- tetragonal TaNb2IrNi2 (space group I4/mmm): HISS cell volume V (24 atoms) 348.9 Å³, volume per atom 14.54 Å³
- Nb2TiC3 (space group Immm): GGA-PBE unit cell volume (12 atoms) 130.9 Å³, volume per atom 10.91 Å³
- Pd2Cu3 (space group C2/m): r²SCAN volume of the conventional unit cell (10 atoms) 129.5 Å³
- Zn4Te3Se (space group Amm2): LDA cell volume 407.5 Å³, number of formula units Z 2
- monoclinic Li4Ni3Ti5O16 (space group P2/m): r2SCAN+U unit-cell volume 287.3 Å³, number of atoms in the cell 28, volume per atom 10.26 Å³
- orthorhombic FeNi2 (space group Pnma): GGA-PBEsol volume of the conventional unit cell 128.1 Å³, number of formula units Z 4
- orthorhombic Cs2AgVO4 (space group Cmc21): GGA-PBEsol unit cell volume (Z = 4) 643.8 Å³
- rhombohedral ordered Ba0.8Ca0.2Se (space group R-3m): LDA volume of the conventional unit cell (hexagonal axes, 30 atoms) 962.3 Å³
- orthorhombic BaCdO2 (space group Cmc21): r²SCAN volume of the conventional unit cell (Z = 4) 281.9 Å³
- ilmenite-type LiTaO3: GGA-PBEsol unit-cell volume (hexagonal axes, 30 atoms) 334.0 Å³
- tetragonal Ba2ZnF6 (space group I4/mmm): PBE0 volume of the unit cell 276.7 Å³, number of formula units Z 2
- tetragonal Cs2CaEuBi2 (space group P-4m2): r2SCAN+rVV10 cell volume V (Z = 1) 275.2 Å³, volume per atom 45.86 Å³